According to r²SCAN, ZnMg11Ba [C2/m, no. 12] has an energy above hull of 19 meV/atom, a cohesive energy of 1.78 eV/atom, a states at Fermi level of 0.37 per eV per atom, an unenhanced Sommerfeld coefficient of 11.3 mJ/(mol K²) and a density of 2.46 g/cm³. According to r²SCAN, SrMgAgSn2 [I-4m2] has an energy above hull of 0.0 meV/atom, a cohesive energy of 3.05 eV/atom, a states at Fermi level of 0.22 per eV per atom, an unenhanced Sommerfeld coefficient of 2.60 mJ/(mol K²), a density of 5.72 g/cm³ and a formation energy with spin-orbit coupling of -0.469 eV/atom. At the r²SCAN level, CaIr4Sb12 [Im-3] shows an energy above hull of 73 meV/atom, a cohesive energy of 4.01 eV/atom, a states at Fermi level of 0.25 per eV per atom, an unenhanced Sommerfeld coefficient of 10.0 mJ/(mol K²), a density of 9.07 g/cm³ and a formation energy with spin-orbit coupling of -0.407 eV/atom. At the r²SCAN level, Ga4Co [Im-3m, no. 229] shows an energy above hull of 69 meV/atom, a cohesive energy of 3.30 eV/atom, a states at Fermi level of 0.50 per eV per atom, an unenhanced Sommerfeld coefficient of 5.90 mJ/(mol K²) and a density of 6.73 g/cm³. At the PBEsol+DMFT level, NbWZr2S8 [P3m1] (at 0.5 GPa) shows an electronic heat capacity coefficient γ of 7.92 mJ/(mol K²). According to r²SCAN, ScHo3O6 [R-3, no. 148] has an isochoric heat capacity (50 K) of 31 J/(mol K), an isochoric heat capacity (100 K) of 81 J/(mol K), an isochoric heat capacity (200 K) of 160 J/(mol K), an isochoric heat capacity (298 K) of 199 J/(mol K), an isochoric heat capacity (600 K) of 235 J/(mol K) and an isochoric heat capacity (1000 K) of 244 J/(mol K). At the r2SCAN+rVV10 level, amorphous Si58C19O7H16 (at.%, density 2.457 g/cm³) (remark: a learned potential made the glass) shows a vibrational entropy at 300 K of 1.58 k_B per atom and a zero-point energy of 105 meV/atom. At the PBEsol+DMFT level, FeLaSi2 [Cmcm, no. 63] shows an electronic heat capacity coefficient γ of 6.904 mJ/(mol K²). At the r²SCAN level, Al2Ni4Y2La [C2/m, no. 12] shows an energy above hull of 0.0 meV/atom, a cohesive energy of 4.74 eV/atom, a states at Fermi level of 0.67 per eV per atom, an unenhanced Sommerfeld coefficient of 14.31 mJ/(mol K²) and a density of 6.01 g/cm³. At the r2SCAN+U level, MnMgLi4O6 [C2, no. 5] shows an energy above hull of 135 meV/atom, a states at Fermi level of 0.35 per eV per atom, an unenhanced Sommerfeld coefficient of 9.8 mJ/(mol K²) and a density of 3.32 g/cm³. According to r2SCAN+U, CrBiCa2O6 [Cmc21, no. 36] has a vibrational entropy (50 K) of 18 J/(mol K), a vibrational entropy (100 K) of 62 J/(mol K), a vibrational entropy (200 K) of 151 J/(mol K), a vibrational entropy (298 K) of 223 J/(mol K), a vibrational entropy (600 K) of 375 J/(mol K) and a vibrational entropy (1000 K) of 497 J/(mol K). According to r2SCAN+rVV10, harmonic, Ag3Te2 [P-421m, no. 113] has a top of the phonon spectrum by r2SCAN of 159 cm⁻¹, a vibrational entropy at 298 K by r2SCAN of 239.0 J/(mol K), a most imaginary phonon (negative, or 0 if there is none) by r2SCAN of 0 cm⁻¹, a root-mean-square displacement of Ag along one axis at 0 K by r2SCAN of 0.0474 Å, a mean frequency of Ag's vibrations by r2SCAN of 90 cm⁻¹ and a mean force constant of Ag by r2SCAN of 61 N/m. At the r2SCAN+rVV10, harmonic level, ZnCdTe2 [I-42d, no. 122] shows a ratio of the lowest phonon gap's upper edge to its lower (1 if there is no gap) by r2SCAN of 1.07, a zero-point energy by r2SCAN of 21.3 meV per atom and a vibrational entropy at 298 K by r2SCAN of 176.4 J/(mol K). At the a learned potential, harmonic, on a structure that the potential relaxed and DFT didn't level, Ti4AgIn [Cmmm] (element: Ti) shows a ratio of the lowest phonon gap's upper edge to its lower (1 if there is no gap) by a learned potential of 1, a zero-point energy by a learned potential of 33.3 meV per atom, a vibrational entropy at 298 K by a learned potential of 189.6 J/(mol K), a mean frequency of Ti's vibrations by a learned potential of 211 cm⁻¹ and a root-mean-square displacement of Ti along one axis at 298 K by a learned potential of 0.077 Å. At the PBEsol+DMFT level, Pb2VO4 [I4/mmm] shows an electronic heat capacity coefficient γ of 35.672 mJ/(mol K²). According to PBEsol+DMFT, VZr3C2P2 [P-3m1, no. 164] has an electronic heat capacity coefficient γ of 8.320 mJ/(mol K²). At the r2SCAN+rVV10 level, InAg3Br2Cl6 [C2/m, no. 12] shows an energy above hull of 30 meV/atom, a cohesive energy of 2.72 eV/atom, a states at Fermi level of 0.14 per eV per atom, an unenhanced Sommerfeld coefficient of 4.0 mJ/(mol K²) and a density of 4.61 g/cm³. According to r²SCAN, Cu3Al with 5 of 18 Cu atoms replaced by Co and 2 of 6 Al atoms by Sn (remark: it fails the test of stability) has a volume change on forming from the elements of -6.38 %, a heat of formation of -0.0674 eV/atom and an energy above competing phases of 0.12 eV/atom. At the r²SCAN level, Pt5Y2Si2 [P4/mmm, no. 123] shows an energy above hull of 31 meV/atom, a cohesive energy of 6.28 eV/atom, a states at Fermi level of 0.41 per eV per atom, an unenhanced Sommerfeld coefficient of 8.73 mJ/(mol K²), a density of 13.02 g/cm³ and a formation energy with spin-orbit coupling of -1.134 eV/atom. At the PBEsol+DMFT level, AuCoTi4 [P4/mmm, no. 123] shows an electronic heat capacity coefficient γ of 15.204 mJ/(mol K²). According to r²SCAN, lithium strontium orthosilicate (Li2SrSiO4) [P3121, no. 152] has an isochoric heat capacity (50 K) of 14.4 J/(mol K), an isochoric heat capacity (100 K) of 48.0 J/(mol K), an isochoric heat capacity (200 K) of 104.8 J/(mol K), an isochoric heat capacity (298 K) of 139.2 J/(mol K), an isochoric heat capacity (600 K) of 179.2 J/(mol K) and an isochoric heat capacity (1000 K) of 191.2 J/(mol K). According to r²SCAN, Cr5PbS8 [C2/m, no. 12] has an energy above hull of 0.0 meV/atom, a cohesive energy of 4.13 eV/atom, a states at Fermi level of 0.22 per eV per atom, an unenhanced Sommerfeld coefficient of 7.1 mJ/(mol K²), a density of 4.56 g/cm³ and a formation energy with spin-orbit coupling of -0.982 eV/atom. According to r²SCAN, Sc2AuGa3 [P3m1] has an energy above hull of 0.0 meV/atom, a cohesive energy of 4.07 eV/atom, a states at Fermi level of 0.20 per eV per atom, an unenhanced Sommerfeld coefficient of 2.82 mJ/(mol K²), a density of 7.51 g/cm³ and a formation energy with spin-orbit coupling of -0.751 eV/atom. According to r²SCAN, GaMg2LaGe [I4mm, no. 107] has an energy above hull of 18 meV/atom, a cohesive energy of 3.39 eV/atom, a states at Fermi level of 0.39 per eV per atom, an unenhanced Sommerfeld coefficient of 4.60 mJ/(mol K²) and a density of 4.85 g/cm³.